Calculated properties

[r2SCAN+rVV10] Na₃Nd₂PaTe₆ [C2/m]: Pa-site m_spin magnitude (incl. SOC, excl. 4f moments) = 0.97 μB, net spin magnetic moment with spin-orbit coupling, excluding 4f moments = 1.50 μB per formula unit